Calculated properties

| Compound | Symmetry | System | Method | Remark | Result |
|---|---|---|---|---|---|
| LBGO | P3₁ | substitutional F impurity at the O site (F_{O}), Wyckoff position 3a (0.55, 0.39, 0.66) | HSE06 | - | (+1/−1) level relative to the valence band maximum 3.43 eV; (+1/−1) level's depth below the conduction band minimum 2.67 eV |
| Y₅N₃O₃ | Pmm2 | - | PBEsol | doubtful | hole effective mass mh* harmonically averaged over directions 1.324 m₀ |
| Ca2AcPaSb4 | P2/m | - | r2SCAN+rVV10 | - | 6d orbital population per Ac atom (occupied states) 2.1; 5f orbital population per Ac atom (occupied states) 0.4; occupied Ac 5f band centre relative to the VBM -2.40 eV; 6d orbital population per Pa atom (occupied states) 2.9; 5f orbital population per Pa atom (occupied states) 1.6; occupied Pa 5f band centre relative to the VBM -0.91 eV |
| In₂SnO₄ | Ama2 | - | r²SCAN | - | E_form -1.5 eV atom⁻¹ |
| Mg₂IrAl₃ | R-3m | 193Ir Mössbauer spectrum | r²SCAN | - | δ(Ir) relative to metallic Ir -0.12 mm/s |
| NaBaAs2 | Pnma | - | r2SCAN+rVV10 | - | CIE 1976 lightness 60; color coordinate a* 0.00; yellowness (b*) -9; chroma (C*ab) 9 |
| Zn₄SeS₃ | R3m | Zn vacancy (V_{Zn}), 3a site (0, 0, 0), most favorable growth conditions for the defect | r2SCAN with HSE06 band edges | - | defect formation energy of the +3 charge state for EF at the valence band edge 2.31 eV; defect formation energy of the +2 charge state for EF at the valence band edge 1.94 eV; defect formation energy of the +1 charge state for EF at the valence band edge 2.32 eV; defect formation energy of the 0 charge state for EF at the valence band edge 2.15 eV; defect formation energy of the -1 charge state for EF at the valence band edge 2.73 eV; defect formation energy of the -2 charge state for EF at the valence band edge 3.60 eV |
| LaGa3 | C2/m | (001) surface, 13.9 Å film | r2SCAN+SOC | doubtful: it includes the strain energy of another functional's geometry | γ_surf 1.0 J/m^2 |